## BaSbTe3 (P212121)
derived from HSE06, and from the study of doping limits (r²SCAN+rVV10, against HSE06's band edges) results
span between the two doping limits: 0.61 eV